First-principles data

- CaB<sub>12</sub>C<sub>2</sub> (Imma, no. 74): r2SCAN a-axis hole effective mass 0.83 m_e, hole effective mass along the b axis 1.1 m_e, c-axis hole effective mass 2.1 m_e
- CaTlSeI (R3m, no. 160): r2SCAN+rVV10 hole effective mass in the ab plane 0.87 m_e, c-axis hole effective mass 0.29 m_e
- La2Bi4O9 (C2): r2SCAN hole effective mass along the b axis 0.88 m_e, c-axis hole effective mass 6.2 m_e
- VCrRbI<sub>6</sub> (P312, no. 149): r2SCAN+U+rVV10 hole effective mass in the ab plane 18 m_e, c-axis hole effective mass 9.5 m_e
- AgNdSrS<sub>3</sub> (C2/m, no. 12): r2SCAN hole effective mass along the b axis 0.34 m_e, c-axis hole effective mass 0.71 m_e, m<sub>h</sub>* normal to the bc plane 30 m_e
- C7H5CaNO5 (No. 14): r2SCAN+rVV10 valence-band hole effective mass at an angle of 3° to the reciprocal axis a* 12 m_e, hole effective mass along the b axis 16 m_e, hole effective mass at 3 degrees from the crystallographic c direction 36 m_e
- CrCsCl<sub>3</sub> (C2/c, no. 15): r2SCAN+U+rVV10 effective hole mass along a direction 4° from the a axis 13 m_e
- RbCsSiTeSeS (C2/m, no. 12): r2SCAN+rVV10 hole effective mass along the b axis 0.96 m_e, m<sub>h</sub>* (13° from c*) 1.3 m_e, effective hole mass along a direction 13° from the a axis 2.8 m_e
- C<sub>12</sub>H<sub>18</sub>Br<sub>4</sub> (Cc, no. 9): r2SCAN+rVV10 c-axis hole effective mass 4.3 m_e
- PON (Cc, no. 9): r2SCAN m<sub>h</sub>* normal to the bc plane 0.68 m_e, hole effective mass along the b axis 2.7 m_e, c-axis hole effective mass 4.5 m_e
- TbKP<sub>4</sub>O<sub>12</sub> (P2<sub>1</sub>, no. 4): r2SCAN hole effective mass along the b axis 2.8 m_e, effective mass of holes at an angle of 16° to [10−1] 6.5 m_e, effective mass of holes at an angle of 21° to [101] 25 m_e
- Y<sub>4</sub>N<sub>2</sub>S<sub>3</sub> (C2/m, no. 12): r2SCAN m<sub>h</sub>* (10° from c*) 0.37 m_e, hole effective mass along the b axis 1.2 m_e, effective hole mass along a direction 10° from the a axis 3.8 m_e
- 27H-SiC (P3m1): r2SCAN hole effective mass in the ab plane 1.3 m_e, c-axis hole effective mass 7.4 m_e; vs expt.: SiC (4H, P63mc): hole mass 0.66 m_e (in the basal plane, uppermost valence band, optically detected cyclotron resonance); SiC (6H, P63mc): hole mass 1.85 m_e (along c)
- Sn<sub>2</sub>SrRa<sub>3</sub>O<sub>6</sub> (P-3m1, no. 164): r2SCAN hole effective mass in the ab plane 0.81 m_e, c-axis hole effective mass 3.7 m_e
- GeTaF<sub>7</sub> (P2<sub>1</sub>/m, no. 11): r2SCAN+rVV10 hole effective mass along the b axis 5.2 m_e, effective mass of holes at an angle of 2° to [101] 5.4 m_e, effective mass of holes at an angle of 18° to [10−1] 8.5 m_e
- LiTlO2 (I41/amd): r2SCAN hole effective mass in the ab plane 0.57 m_e